Simulation summary

C$_{12}$H$_8$Br$_2$O [Ccc2] by hybrid DFT (HSE06) => theoretical direct gap E$_g$^dir 4.24 eV, theoretical electronic band gap E$_g$ with SOC included 4.19 eV
Ga$_5$N$_3$PAs [Imm2] by PET-OMAD-S (machine-learned potential) => lowest zone-center optical phonon frequency (negative if imaginary) 71.07 cm⁻¹
Li2MnCrO4 [C2/c] by r2SCAN+U => electron m* (∥ b) 2.4 mₑ, conduction-band effective mass along a 2.9 mₑ, effective mass of electrons along the ab-plane normal 9.7 mₑ
In (101) bonded to RuB$_2$ (110) by r2SCAN+rVV10 => W$_{sep}$ 1.98 J/m², work of adhesion (capped at twice the metal surface energy) 1.03 J/m², Young contact angle θ$_Y$ 0 degrees, interfacial separation 2.24 angstrom
YZrPt$_2$ [P2$_1$/m] by DFT (r2SCAN) => mean interband ε″ (800–2500 nm) 41
La$_2$Rh$_4$In$_3$ [Cmce] by DFT (r2SCAN) => ε″ (interband, 3 eV) 14, ε″ (interband, 5 eV) 7.9
Y$_2$LuAlO [P4/mmm], at a pressure of 10 GPa by DFT (r2SCAN) => lowest zone-center optical phonon frequency (negative if imaginary) 130.1 cm⁻¹
ScSbSe$_3$ [P2$_1$/m], Ni-on-Sc substitution (NiSc), growth conditions giving the lowest defect formation energy by r2SCAN+rVV10 with HSE06 band edges (remark: further charges may be stable) => formation energy at the VBM for charge state -1 0.65 eV, formation energy at the VBM for charge state -2 1.61 eV, formation energy at the VBM for charge state -3 2.20 eV
TbCrB4 [Pbam] by DFT (r2SCAN) (remark: 4f moments left out) => d ln μ/d ln V of the magnetic moment μ 2.07, K 203 GPa
K$_2$Mn(SO$_4$)$_2$·2H$_2$O (010) [P$\bar{1}$], outermost layer H, subsurface O, from the bulk band edges by r2SCAN+U => CBM depth below vacuum 1.15 eV
La$_5$B$_4$N$_9$ [Pbcm] by DFT (r2SCAN) => average self-force constant of La 168 N/m, average self-force constant of B 498 N/m, average self-force constant of N 301 N/m
PbZrO$_3$ [R$\bar{3}$] by r2SCAN+rVV10 => main component V$_{zz}$ of the EFG tensor at O 3.64 ×10²¹ V/m², electric field gradient asymmetry η at the oxygen nucleus 0.24, magnitude of e²qQ/h at the O site 2.25 MHz, highest nuclear quadrupole resonance frequency of oxygen 0.669 MHz
Ag$_2$CdGeSe$_4$ [I$\bar{4}$], temperature: 300 by Boltzmann equation in r2SCAN => mean phonon Γ/ω at 300 K (r2SCAN BTE) 8.10 %
Mg$_4$GeSi [P4/mmm] by DFT (r2SCAN) => m$_n$* parallel to the (001) plane 0.32 mₑ, conduction-band effective mass along c 0.21 mₑ
β-Ga$_2$O$_3$, In–S complex (InGa–SO) by hybrid DFT (HSE06) (remark: In_Ga–S_O(+4) may not be converged; S_O(+4) may not be converged; the host may rearrange around S_O(+4)) => binding energy of the complex (Fermi level at the host's own trapped hole's level, energy cost of separating the pair) -0.17 eV
AlRu on amorphous Al2O3 by r2SCAN with HSE06 band edges (remark: a learned potential made the glass; doubtful) => Φ$_{Bp}$ 4.55 eV
MnNiZn [Imm2] by DFT (r2SCAN) => reflectance at 450 nm 51 %, reflectance at 550 nm 43 %, reflectance at 633 nm 45 %, reflectance at 650 nm 46 %
ZrOS [P2$_1$3] by DFT (r2SCAN) => wavenumber shift per unit pressure of the highest-lying mode 5.6 cm-1/GPa, Gruneisen parameter of the highest phonon mode 1.38, lowest mode gamma of vibrations at 50 cm-1 or higher -0.06, B$_0$ 143 GPa
Sn$_3$O$_4$ [P4$_2$/mbc], Cl-on-O substitution (ClO), 8g (0.33, 0.83, 0.25), in the defect's most favourable growth limit by r2SCAN with HSE06 band edges (remark: further charges may be stable) => formation energy at the VBM for charge state +1 0.24 eV, formation energy at the VBM for charge state 0 2.19 eV, formation energy at the VBM for charge state -1 3.73 eV
Zn$_2$GeSnAs$_4$ [I$\bar{4}$2m] by mBEEF (remark: doubtful: the gap is so narrow that the bands may be crossed or inverted) => theoretical E$_g$^dir 0.047 eV
V$_3$GeC [Cmcm] by DFT (r2SCAN) => spectral width of the hyperbolic regime 0.00 eV, mean interband ε″ (800–2500 nm) 44
double perovskite Sr$_2$YSbO$_6$, hole transport by HSE06 + spin-orbit coupling (remark: The holes are so heavy that they may hop rather than move in bands, which the calculation assumes) => highest power factor normalised by the relaxation time at 300 K 16 ×10¹⁰ W/(m K² s), highest power factor normalised by the relaxation time at 600 K 20 ×10¹⁰ W/(m K² s)
InGaSTe [P$\bar{3}$m1], (0001) biaxial strain, ε = -0.5% by DFT (LDA) => ΔE vs. the undeformed cell 0.337 meV/atom, mean biaxial stress (tension positive) -0.414 GPa
full-Heusler MgPd$_2$Sb by DFT (r2SCAN) => average QTAIM atomic volume of Mg 5.7 Å3, average QTAIM atomic volume of Pd 20.7 Å3, average QTAIM atomic volume of Sb 21.3 Å3